Calculated properties

Al4PAs3 (space group Amm2) was studied in PBEsol, where its unit cell volume equals 356.5 Å³ and its number of atoms in the cell equals 16.